Computed values

Q: What does DFT-HSE06 give for ordered Ge2.5Si0.5C (#160)?
A: The volume of the conventional unit cell (hexagonal axes) is 401.4 Å³, the number of atoms in the cell is 24 and the volume per atom is 16.72 Å³.

Task: estimate the DFT-HSE06 result for Ba2Sr2Zn4Si3Ge (I4mm).
Answer: volume of the conventional unit cell 596.3 Å³, number of atoms in the cell 24 and volume per atom 24.84 Å³

Q: What does DFT-r2SCAN give for LaB3O6 (Cc)?
A: The volume of the conventional unit cell is 349.2 Å³ and the number of atoms in the cell is 40.

Task: estimate the MACE-MPA-0 (machine-learned potential) result for AlGa3N4 (Pm-3m).
Answer: volume of the conventional unit cell 75.13 Å³ and number of formula units Z 1